1. Ra2AmOsO6 [Fm-3m]: r2SCAN meta-GGA absorptive part of the interband relative permittivity at 0.5 eV 6.1, absorptive part of the interband relative permittivity at 0.75 eV 3.5, absorptive part of the interband relative permittivity at 1 eV 3.9, absorptive part of the interband relative permittivity at 1.25 eV 3.5, absorptive part of the interband relative permittivity at 1.5 eV 6.9, absorptive part of the interband relative permittivity at 2 eV 1.4
2. Al3PtIr2 [P4/mmm, tetragonal]: r2SCAN meta-GGA incompressibility 231 GPa
3. Cu4VO4 [P-1]: r²SCAN+U net magnetization 0.00 Bohr magnetons per atom
4. La6SiAs2S3 [C2/m, monoclinic]: r²SCAN+rVV10 incompressibility 75 GPa
5. Ba3Ca2Si2N6 [C2/c], P on Si's site, in the growth that favours it most: r²SCAN with HSE06 band edges (remark: further charges may be stable) defect formation energy at mid-gap -0.33 eV
6. BiAuCa2 [P4/mmm, tetragonal]: r²SCAN+rVV10 heat of formation -0.84 eV/atom
7. orthorhombic Ta5B6 (111)/monoclinic TiO (20-1) stack: r²SCAN+rVV10 ideal work of separation (W_sep) 2.88 J/m^2, smallest cross-interface atomic separation 2.17 angstrom, junction contact potential 1.58 eV
8. Mo2Zn3O9 [P2_1/m, monoclinic]: phonons at Γ and the response to a field (r²SCAN+U) low-frequency dielectric constant used as input to AMSET 8.9, effective polar optical phonon energy ħω_po 46 meV
9. VTaCu6Te8 [P-4m2, tetragonal]: r²SCAN+rVV10 energy above the hull (EAH) 0.0 meV per atom, cohesive energy E_c 3.92 eV/atom, ρ 6.70 g/cm³, DFT+SOC formation energy -0.280 eV/atom
10. a-Ni41Cu24Al23P12: r2SCAN meta-GGA (remark: a learned potential made the glass; not converged) thermopower at 300 K 1.6 μV K⁻¹
11. TlCuRhCl6 [C2]: r²SCAN+rVV10 energy above the hull (EAH) 59 meV per atom, cohesive energy E_c 3.16 eV/atom, ρ 4.22 g/cm³, DFT+SOC formation energy -0.894 eV/atom
12. InHfF6 [Fm-3m]: r2SCAN meta-GGA site-averaged In spin moment (incl. induced contributions) 1 Bohr magnetons